First-principles data

crystal	symmetry	method	compression modulus [GPa]
Ra3LaO4	C2/m	DFT-r2SCAN	72
Mg3Ag7In2	I4/mmm	DFT-r2SCAN	82